Computed values

In4CuIrSr2 [#38] | r2SCAN | spectral width of the hyperbolic regime: 0.00 eV | avg. Im ε_inter for λ from 800 to 2500 nm: 34